Computed values

NiAs-type palladium antimonide; LDA; volume of the conventional unit cell 80.12 Å³; number of atoms in the cell 4